Ba<sub>2</sub>CdH<sub>6</sub> (Fm-3m, #225) was studied in DFT-LDA, where its volume of the conventional unit cell equals 499.0 Å³ and its number of formula units Z equals 4.
Within r²SCAN, Zr<sub>18</sub>SnC<sub>17</sub> (P-31m, #162) is found to have a volume of the unit cell of 490.3 Å³ and a number of formula units Z of 1.